Calculated properties

Sn5PbTe6 in P-31m was studied in PET-OMat-S (machine-learned potential), where its unit cell volume equals 407.1 Å³, its number of atoms in the cell equals 12 and its volume per atom equals 33.93 Å³.